| Compound | Space group | Method | Net magnetic moment [μB/atom] |
|---|---|---|---|
| AgCs2F6Ga | P-3m1 | r²SCAN+rVV10 | 0.00 |